According to HSE06+SOC, free holes in tetragonal ordered Cd<sub>0.75</sub>Zn<sub>0.25</sub>Te (#121) has an absolute Seebeck coefficient S(T = 900 K) at doping level N = 1e+18 cm⁻³ of 616 μV/K, an absolute Seebeck coefficient S(T = 900 K) at doping level N = 1e+19 cm⁻³ of 419 μV/K, an absolute Seebeck coefficient S(T = 900 K) at doping level N = 1e+20 cm⁻³ of 229 μV/K and an absolute Seebeck coefficient S(T = 900 K) at doping level N = 1e+21 cm⁻³ of 88 μV/K. At the HSE06+SOC level, holes in Sr2(CN2)Cl2 (C2/m) shows an absolute Seebeck coefficient S(T = 900 K) at doping level N = 1e+18 cm⁻³ of 853 μV/K, an absolute Seebeck coefficient S(T = 900 K) at doping level N = 1e+19 cm⁻³ of 655 μV/K, an absolute Seebeck coefficient S(T = 900 K) at doping level N = 1e+20 cm⁻³ of 456 μV/K and an absolute Seebeck coefficient S(T = 900 K) at doping level N = 1e+21 cm⁻³ of 258 μV/K.